{"compound": "CrRu₃Si₂", "space_group": "P4/mmm, tetragonal", "method": "r2SCAN", "E_hull [meV atom⁻¹]": 97, "cohesive energy Ec [eV atom⁻¹]": 5.75, "electronic density of states at the Fermi level N(EF) [per eV per atom]": 0.40, "Sommerfeld constant without mass enhancement [mJ/(mol K²)]": 5.70, "theoretical density [g/cc]": 8.97}
{"compound": "Heusler Ni2MnSb", "space_group": "Fm-3m", "method": "r2SCAN", "E_hull [meV atom⁻¹]": 109, "cohesive energy Ec [eV atom⁻¹]": 3.96, "electronic density of states at the Fermi level N(EF) [per eV per atom]": 0.51, "Sommerfeld constant without mass enhancement [mJ/(mol K²)]": 4.84, "theoretical density [g/cc]": 8.91, "DFT+SOC formation energy [eV atom⁻¹]": -0.186}
{"compound": "Ni₂Se", "space_group": "Cmcm, orthorhombic", "method": "r²SCAN+rVV10", "E_hull [meV atom⁻¹]": 64, "cohesive energy Ec [eV atom⁻¹]": 4.36, "electronic density of states at the Fermi level N(EF) [per eV per atom]": 0.68, "Sommerfeld constant without mass enhancement [mJ/(mol K²)]": 4.80, "theoretical density [g/cc]": 7.08}
{"compound": "Zn₁₂Bi", "space_group": "I4/mmm, tetragonal", "method": "r2SCAN", "E_hull [meV atom⁻¹]": 95, "cohesive energy Ec [eV atom⁻¹]": 1.44, "electronic density of states at the Fermi level N(EF) [per eV per atom]": 0.30, "Sommerfeld constant without mass enhancement [mJ/(mol K²)]": 9.4, "theoretical density [g/cc]": 8.01, "DFT+SOC formation energy [eV atom⁻¹]": 0.104}
{"compound": "Y5MgPd6", "space_group": "Immm", "method": "r2SCAN", "E_hull [meV atom⁻¹]": 39, "cohesive energy Ec [eV atom⁻¹]": 4.76, "electronic density of states at the Fermi level N(EF) [per eV per atom]": 0.53, "Sommerfeld constant without mass enhancement [mJ/(mol K²)]": 15.1, "theoretical density [g/cc]": 7.42}
{"compound": "TlAuNpTe3", "space_group": "P21/m", "method": "r²SCAN+rVV10", "E_hull [meV atom⁻¹]": 47, "cohesive energy Ec [eV atom⁻¹]": 3.76, "electronic density of states at the Fermi level N(EF) [per eV per atom]": 0.34, "Sommerfeld constant without mass enhancement [mJ/(mol K²)]": 4.74, "theoretical density [g/cc]": 8.71, "DFT+SOC formation energy [eV atom⁻¹]": -0.618}
{"compound": "Sc₃In₃TiS₈", "space_group": "R3̄m, rhombohedral", "method": "r2SCAN", "E_hull [meV atom⁻¹]": 56, "cohesive energy Ec [eV atom⁻¹]": 4.68, "electronic density of states at the Fermi level N(EF) [per eV per atom]": 0.02, "Sommerfeld constant without mass enhancement [mJ/(mol K²)]": 0.9, "theoretical density [g/cc]": 3.76}
{"compound": "SrPd3Bi3", "space_group": "P63/m", "method": "r²SCAN+rVV10", "E_hull [meV atom⁻¹]": 79, "cohesive energy Ec [eV atom⁻¹]": 3.74, "electronic density of states at the Fermi level N(EF) [per eV per atom]": 0.56, "Sommerfeld constant without mass enhancement [mJ/(mol K²)]": 9.31, "theoretical density [g/cc]": 9.82, "DFT+SOC formation energy [eV atom⁻¹]": -0.431}
{"compound": "Ca3MgCu3", "space_group": "Cmcm", "method": "r2SCAN", "E_hull [meV atom⁻¹]": 18, "cohesive energy Ec [eV atom⁻¹]": 2.90, "electronic density of states at the Fermi level N(EF) [per eV per atom]": 0.56, "Sommerfeld constant without mass enhancement [mJ/(mol K²)]": 9.17, "theoretical density [g/cc]": 3.43}
{"compound": "TaFeP₂", "space_group": "Pnma, orthorhombic", "method": "r2SCAN", "E_hull [meV atom⁻¹]": 93, "cohesive energy Ec [eV atom⁻¹]": 5.49, "electronic density of states at the Fermi level N(EF) [per eV per atom]": 0.41, "Sommerfeld constant without mass enhancement [mJ/(mol K²)]": 3.84, "theoretical density [g/cc]": 8.95, "DFT+SOC formation energy [eV atom⁻¹]": -0.642}
{"compound": "Zr₃PtS", "space_group": "Cmcm, orthorhombic", "method": "r2SCAN", "E_hull [meV atom⁻¹]": 0.0, "cohesive energy Ec [eV atom⁻¹]": 6.38, "electronic density of states at the Fermi level N(EF) [per eV per atom]": 0.73, "Sommerfeld constant without mass enhancement [mJ/(mol K²)]": 8.55, "theoretical density [g/cc]": 8.40, "DFT+SOC formation energy [eV atom⁻¹]": -1.242}
{"compound": "YScPt₂Ga₄", "space_group": "Amm2, orthorhombic", "method": "r2SCAN", "E_hull [meV atom⁻¹]": 7, "cohesive energy Ec [eV atom⁻¹]": 4.84, "electronic density of states at the Fermi level N(EF) [per eV per atom]": 0.35, "Sommerfeld constant without mass enhancement [mJ/(mol K²)]": 6.64, "theoretical density [g/cc]": 9.47, "DFT+SOC formation energy [eV atom⁻¹]": -0.971}
{"compound": "Ba₁₀Ag₄Au", "space_group": "R3̄m, rhombohedral", "method": "r2SCAN", "E_hull [meV atom⁻¹]": 58, "cohesive energy Ec [eV atom⁻¹]": 2.55, "electronic density of states at the Fermi level N(EF) [per eV per atom]": 1.12, "Sommerfeld constant without mass enhancement [mJ/(mol K²)]": 39.6, "theoretical density [g/cc]": 5.02, "DFT+SOC formation energy [eV atom⁻¹]": -0.203}
{"compound": "MnPt₃", "space_group": "I4/mmm, tetragonal", "method": "r2SCAN", "E_hull [meV atom⁻¹]": 78, "cohesive energy Ec [eV atom⁻¹]": 5.50, "electronic density of states at the Fermi level N(EF) [per eV per atom]": 1.07, "Sommerfeld constant without mass enhancement [mJ/(mol K²)]": 10.08, "theoretical density [g/cc]": 17.69, "DFT+SOC formation energy [eV atom⁻¹]": -0.422}
{"compound": "BaYMn2O6", "space_group": "C2/m", "method": "r²SCAN+U", "E_hull [meV atom⁻¹]": 60, "electronic density of states at the Fermi level N(EF) [per eV per atom]": 0.12, "Sommerfeld constant without mass enhancement [mJ/(mol K²)]": 2.9, "theoretical density [g/cc]": 6.18}
{"compound": "HfNb₂Au", "space_group": "P4mm, tetragonal", "method": "r2SCAN", "E_hull [meV atom⁻¹]": 95, "cohesive energy Ec [eV atom⁻¹]": 5.86, "electronic density of states at the Fermi level N(EF) [per eV per atom]": 0.83, "Sommerfeld constant without mass enhancement [mJ/(mol K²)]": 7.80, "theoretical density [g/cc]": 12.49, "DFT+SOC formation energy [eV atom⁻¹]": -0.216}
{"compound": "Zn₂NiO₄", "space_group": "Imma, orthorhombic", "method": "r²SCAN+U", "E_hull [meV atom⁻¹]": 75, "electronic density of states at the Fermi level N(EF) [per eV per atom]": 0.28, "Sommerfeld constant without mass enhancement [mJ/(mol K²)]": 4.62, "theoretical density [g/cc]": 5.94}
{"compound": "Ca2Ni3IrGa4", "space_group": "P-4m2", "method": "r2SCAN", "E_hull [meV atom⁻¹]": 42, "cohesive energy Ec [eV atom⁻¹]": 4.17, "electronic density of states at the Fermi level N(EF) [per eV per atom]": 0.46, "Sommerfeld constant without mass enhancement [mJ/(mol K²)]": 10.7, "theoretical density [g/cc]": 7.21, "DFT+SOC formation energy [eV atom⁻¹]": -0.508}
{"compound": "LaP", "space_group": "P6₃/mmc, hexagonal", "method": "r²SCAN+rVV10", "E_hull [meV atom⁻¹]": 111, "cohesive energy Ec [eV atom⁻¹]": 5.60, "electronic density of states at the Fermi level N(EF) [per eV per atom]": 0.07, "Sommerfeld constant without mass enhancement [mJ/(mol K²)]": 0.32, "theoretical density [g/cc]": 5.17, "lab value": "LaP (Fm-3m): cohesive energy 1050 kJ/mol (heats of formation), Sommerfeld coefficient 0.8 mJ/(mol K²) (specific heat), density 5.22 g/cm³"}
{"compound": "BaMn3O6", "space_group": "C2/m", "method": "r²SCAN+U", "E_hull [meV atom⁻¹]": 57, "electronic density of states at the Fermi level N(EF) [per eV per atom]": 0.13, "Sommerfeld constant without mass enhancement [mJ/(mol K²)]": 3.1, "theoretical density [g/cc]": 5.64}
{"compound": "CaAl", "space_group": "Cmcm, orthorhombic", "method": "r2SCAN", "E_hull [meV atom⁻¹]": 25, "cohesive energy Ec [eV atom⁻¹]": 3.10, "electronic density of states at the Fermi level N(EF) [per eV per atom]": 0.61, "Sommerfeld constant without mass enhancement [mJ/(mol K²)]": 2.86, "theoretical density [g/cc]": 2.16}
{"compound": "YGa₂", "space_group": "P6/mmm, hexagonal", "method": "r2SCAN", "E_hull [meV atom⁻¹]": 0.0, "cohesive energy Ec [eV atom⁻¹]": 4.04, "electronic density of states at the Fermi level N(EF) [per eV per atom]": 0.36, "Sommerfeld constant without mass enhancement [mJ/(mol K²)]": 2.52, "theoretical density [g/cc]": 6.07}
{"compound": "Cu2AuGeSe4", "space_group": "I-42m", "method": "r2SCAN", "E_hull [meV atom⁻¹]": 50, "cohesive energy Ec [eV atom⁻¹]": 3.37, "electronic density of states at the Fermi level N(EF) [per eV per atom]": 0.62, "Sommerfeld constant without mass enhancement [mJ/(mol K²)]": 11.68, "theoretical density [g/cc]": 6.63, "DFT+SOC formation energy [eV atom⁻¹]": -0.217}
{"compound": "α-ThSi2-type CaSi₂", "method": "r2SCAN", "E_hull [meV atom⁻¹]": 24, "cohesive energy Ec [eV atom⁻¹]": 4.21, "electronic density of states at the Fermi level N(EF) [per eV per atom]": 0.25, "Sommerfeld constant without mass enhancement [mJ/(mol K²)]": 1.77, "theoretical density [g/cc]": 2.61, "lab value": "density 2.58 g/cm³ (α-ThSi2 type, high-pressure high-temperature synthesised form, X-ray diffraction)"}
{"compound": "La₆YAg₅", "space_group": "Cmmm, orthorhombic", "method": "r2SCAN", "E_hull [meV atom⁻¹]": 70, "cohesive energy Ec [eV atom⁻¹]": 3.67, "electronic density of states at the Fermi level N(EF) [per eV per atom]": 0.78, "Sommerfeld constant without mass enhancement [mJ/(mol K²)]": 22.2, "theoretical density [g/cc]": 7.04}
{"compound": "MnFeCo₂", "space_group": "P4/mmm, tetragonal", "method": "r2SCAN", "E_hull [meV atom⁻¹]": 15, "cohesive energy Ec [eV atom⁻¹]": 4.54, "electronic density of states at the Fermi level N(EF) [per eV per atom]": 0.32, "Sommerfeld constant without mass enhancement [mJ/(mol K²)]": 3.04, "theoretical density [g/cc]": 8.27}
{"compound": "YAg₂", "space_group": "Imma, orthorhombic", "method": "r2SCAN", "E_hull [meV atom⁻¹]": 45, "cohesive energy Ec [eV atom⁻¹]": 3.56, "electronic density of states at the Fermi level N(EF) [per eV per atom]": 0.66, "Sommerfeld constant without mass enhancement [mJ/(mol K²)]": 4.62, "theoretical density [g/cc]": 7.69}
{"compound": "LaPtCu", "space_group": "P63/mmc", "method": "r2SCAN", "E_hull [meV atom⁻¹]": 36, "cohesive energy Ec [eV atom⁻¹]": 5.31, "electronic density of states at the Fermi level N(EF) [per eV per atom]": 0.59, "Sommerfeld constant without mass enhancement [mJ/(mol K²)]": 4.20, "theoretical density [g/cc]": 10.22, "DFT+SOC formation energy [eV atom⁻¹]": -0.790}
{"compound": "La₃CSb", "space_group": "Pm3̄m, cubic", "method": "r²SCAN+rVV10", "E_hull [meV atom⁻¹]": 58, "cohesive energy Ec [eV atom⁻¹]": 5.36, "electronic density of states at the Fermi level N(EF) [per eV per atom]": 0.71, "Sommerfeld constant without mass enhancement [mJ/(mol K²)]": 8.35, "theoretical density [g/cc]": 6.63, "DFT+SOC formation energy [eV atom⁻¹]": -0.723}
{"compound": "ZrCo₄Ag", "space_group": "F4̄3m, cubic", "method": "r2SCAN", "E_hull [meV atom⁻¹]": 80, "cohesive energy Ec [eV atom⁻¹]": 4.66, "electronic density of states at the Fermi level N(EF) [per eV per atom]": 1.01, "Sommerfeld constant without mass enhancement [mJ/(mol K²)]": 14.28, "theoretical density [g/cc]": 8.95}
{"compound": "Ba₃Mn₂S₆", "space_group": "I4/mmm, tetragonal", "method": "r²SCAN+rVV10", "E_hull [meV atom⁻¹]": 34, "cohesive energy Ec [eV atom⁻¹]": 4.69, "electronic density of states at the Fermi level N(EF) [per eV per atom]": 0.31, "Sommerfeld constant without mass enhancement [mJ/(mol K²)]": 8.1, "theoretical density [g/cc]": 4.29}
{"compound": "Au4GaSn", "space_group": "C2/m", "method": "r2SCAN", "E_hull [meV atom⁻¹]": 67, "cohesive energy Ec [eV atom⁻¹]": 3.35, "electronic density of states at the Fermi level N(EF) [per eV per atom]": 0.38, "Sommerfeld constant without mass enhancement [mJ/(mol K²)]": 5.40, "theoretical density [g/cc]": 13.52, "DFT+SOC formation energy [eV atom⁻¹]": -0.052}